First-principles data

- Sr$_{2}$CoPdO$_{5}$ (Cmc2$_{1}$): r2SCAN+U elastic modulus c$_{44}$ 58.5 GPa, elastic modulus c$_{55}$ 51.4 GPa, elastic modulus c$_{66}$ 56.1 GPa
- AgMn(IO$_{3}$)$_{4}$ (P$\bar{1}$): r2SCAN+rVV10 electric field gradient (EFG) V$_{zz}$ at silver nuclei 5.59 ×10²¹ V/m², asymmetry parameter of the electric field gradient at Ag 0.86, electric field gradient (EFG) V$_{zz}$ at manganese nuclei -3.94 ×10²¹ V/m², asymmetry parameter of the electric field gradient at Mn 0.07, size of the Mn NMR quadrupolar coupling C$_{Q}$ 31.4 MHz, highest nuclear quadrupole resonance frequency of manganese 9.41 MHz